Simulation summary

| formula | symmetry | system | method | surface ionization energy [eV] |
|---|---|---|---|---|
| (001) ordered Cs0.5Li0.5I surface | P4/nmm | film 10.5 angstroms in thickness | r2SCAN+rVV10 | 5.54 |
| (001) HfBa2O4 surface | I4/mmm | film 6.7 angstroms in thickness | PBE0@PBE | 5.25 |
| (10-1) NbNaO2F2 surface | P2_1/c | terminated by half a plane of F over half a plane of F and O, from the bulk band edges | r2SCAN meta-GGA | 8.68 |
| (11-21) LiEu4C3N6I3 surface | P6_3/mmc | terminated by N over I, Eu, N, LiC2 (out of LiC3), N, Eu, I, N and Eu2I, from the bulk band edges | r2SCAN meta-GGA | 2.75 |